According to DFT (LDA), Ag6NiRh2Au3 (Cmmm) (remark: doubtful: it includes the strain energy of another functional's geometry) has an alloy formation enthalpy from the P4/mmm parent compounds Ag2NiAu and Ag2RhAu of 11.60 meV per atom.